First-principles data

Task: estimate the r²SCAN+U, scaled to measurement result for orthorhombic cesium magnesium chloride Cs2MgCl4 (space group Pnma, no. 62).
Answer: r²SCAN+U emission energy Eem of Mn²⁺ 2.26 eV

Task: estimate the DFT (r2SCAN) result for RaPb (space group Cmcm).
Answer: ρ 7.97 g/cm3, ΔE vs. competing phases -51 meV atom⁻¹, cohesive energy Ec 2.81 eV atom⁻¹ and density of states at the Fermi level 0.29 per eV per atom

Q: What does r²SCAN+rVV10 give for triclinic C10H20CdN10O10 (space group P-1, no. 2)?
A: The bulk-to-shear modulus ratio is 3.43, the longitudinal wave velocity is 4.22 km s⁻¹, the shear-wave speed cs is 1.93 km s⁻¹, the average elastic wave velocity vm is 2.18 km s⁻¹, the TD is 310 K and the minimum lattice thermal conductivity is 1.0 W/(m K).

Q: What does LAK give for B2 nickel monoaluminide (+4.5% shear deformation between [110] and [001])?
A: The theoretical electronic band gap is 0.00 eV.
When unstrained NiAl (CsCl structure, Pm-3m) is measured, the band gap is 0 eV (metallic, no gap).

Task: estimate the r²SCAN+rVV10 result for hexagonal ScH2Br3 (space group P63/mmc, no. 194).
Answer: E_hull 55 meV atom⁻¹, cohesive energy Ec 3.47 eV atom⁻¹ and ρ 3.03 g/cm3

Q: What does r²SCAN shifted to the HSE06 gap give for monoclinic lithium silver gallium fluoride LiAg2GaF6 (space group P21/c, no. 14)?
A: The RI (long-wavelength limit) is 1.60, the high-frequency relative permittivity is 2.56, the index of refraction n for 589 nm light is 1.61, the birefringence in the long-wavelength limit is 0.002, the birefringence (λ = 589 nm) is 0.002 and the constringence is 64.

Task: estimate the DFT (r2SCAN) result for Eu2Pd3AuGe4 (space group P-4m2).
Answer: ρ 9.44 g/cm3, cohesive energy Ec 4.27 eV atom⁻¹ and density of states at the Fermi level 0.647 per eV per atom

Task: estimate the MS2 result for cubic hafnium manganese rhodium germanide HfMnRhGe (space group F-43m, no. 216).
Answer: volume 14.2 Å³/atom

Q: What does DFT (r2SCAN) give for orthorhombic hafnium zirconium nitride Hf2ZrN (space group Cmmm, no. 65)?
A: The phonon free energy Fph(50 K) is 43 meV atom⁻¹, the phonon free energy Fph(100 K) is 40 meV atom⁻¹, the phonon free energy Fph(200 K) is 24 meV atom⁻¹, the phonon free energy Fph(298 K) is -1 meV atom⁻¹, the phonon free energy Fph(600 K) is -120 meV atom⁻¹ and the phonon free energy Fph(1000 K) is -335 meV atom⁻¹.

Task: estimate the hybrid DFT (HSE06) result for orthorhombic cesium manganese uranium sulfide CsMnUS3 (space group Cmcm, no. 63).
Answer: theoretical electronic band gap 0.00 eV

Q: What does DFT (r2SCAN) give for Pd3Te2 (space group R32)?
A: The N_4d(EF) of Pd in states/(eV·Pd atom) is 0.26, the N_5s(EF) of Te in states/(eV·Te atom) is 0.038 and the N_5p(EF) of Te in states/(eV·Te atom) is 0.36.

Q: What does DFT (r2SCAN) give for orthorhombic Ca-Mg-Al compound Ca6Mg5Al (space group Immm, no. 71)?
A: The average Bader volume per Ca atom is 17.7 Å3, the average Bader volume per Mg atom is 41.0 Å3 and the average Bader volume per Al atom is 50.8 Å3.

Q: What does DFT (r2SCAN) give for orthorhombic Hf-Fe-Zn compound Hf2Fe2Zn (space group Immm, no. 71)?
A: The stiffness matrix element C44 is 34.2 GPa, the stiffness matrix element C55 is 69.6 GPa and the stiffness matrix element C66 is 82.4 GPa.

Q: What does hybrid DFT (HSE06) give for rhombohedral Al4MgAs4Se (space group R3m, no. 160)?
A: The theoretical direct gap Eg,dir is 2.453 eV.

Q: What does DFT (r2SCAN) give for Sr4ScO5 (space group I4/m) (remark: the magnetic order is undecided)?
A: The magnetic moment per atom is 0.08 μ_B/atom.

Q: What does r²SCAN+U give for CuO (space group P42/m) (temperature: 300)?
A: The r2SCAN+U BTE 4ph share of heat-carrying phonon scattering at T = 300 K is 3.9 %, the phonon mean free path at 50% cumulative lattice thermal conductivity at 300 K (BTE, r2SCAN+U) is 106.3 nm and the Δκ_lat/κ_lat on full isotopic enrichment of every element (r2SCAN+U, 300 K) is 2.4 %.

Task: estimate the DFT (r2SCAN) result for orthorhombic Fe-Rh-Pt compound Fe3Rh2Pt3 (space group Immm, no. 71).
Answer: dNN(Fe–Rh) 2.58 Å and dNN(Fe–Pt) 2.65 Å

Q: What does hybrid DFT (HSE06) give for the (100) surface of Rh2In5 (space group C2/m) (13.2 Å film)?
A: The average DOS within approximately ±0.2 eV of the Fermi level is 0.363 states/eV per atom.

Task: estimate the DFT (r2SCAN) result for orthorhombic tantalum niobium tungsten boride Ta2NbWB4 (space group Amm2, no. 38).
Answer: average Ta Bader charge 1.25 e, average Nb Bader charge 1.10 e, average W Bader charge 0.53 e and average B Bader charge -1.03 e

Q: What does DFT (r2SCAN) give for orthorhombic Mo-Mn-Co compound MoMnCo6 (space group Pmm2, no. 25)?
A: The maximum sphere-projected spin moment is 3.32 μB.

Q: What does r²SCAN+rVV10 shifted to the HSE06 gap give for trigonal Rb6O2Se (space group P31m, no. 157)?
A: The theoretical absorption onset relative to the band gap is 0.30 eV, the direct optical absorption onset E_onset at 10 μm⁻¹ is 3.60 eV, the direct absorption coefficient at 589 nm is 0.00 per μm and the photovoltaic efficiency limit of a 0.5 μm film from direct optical transitions is 9.1 %.

Task: estimate the DFT (r2SCAN) result for the (10-10) surface of Ti6O2N (space group P-31m).
Answer: specific surface energy 2.12 J m-2

Task: estimate the DFT (r2SCAN) result for tetragonal barium lutetium oxide Ba2LuO4 (space group I4/mmm, no. 139).
Answer: barium electric field gradient (Vzz) -6.63 ×10²¹ V/m², asymmetry parameter of the electric field gradient at Ba 0.00, modulus of the barium nuclear quadrupole coupling e²Qq/h 37.8 MHz, highest Ba NQR frequency 18.9 MHz, lutetium electric field gradient (Vzz) 13.8 ×10²¹ V/m² and asymmetry parameter of the electric field gradient at Lu 0.00

Q: What does r²SCAN+SOC give for negative charge carriers (e⁻) in tetragonal Cu2Bi2O2SeS (space group P4mm, no. 99) (remark: The undoped crystal's own electrons and holes change the coefficient by 10 μV/K or more up to 10¹⁹ per cm³ at 600 K and up to 10¹⁹ at 900 K, and the second set's often at heavier doping and lower temperature too. Those values hang on the gap, and on giving electrons and holes the same relaxation time. r2SCAN usually makes a gap too narrow. HSE06 gives these bands a gap of 0.82 eV)?
A: The peak relaxation-time-normalized power factor at 300 K with S at least 100 μV K⁻¹ in absolute value is 2.8 ×10¹⁰ W/(m K² s) and the peak relaxation-time-normalized power factor at 600 K with S at least 100 μV K⁻¹ in absolute value is 14 ×10¹⁰ W/(m K² s).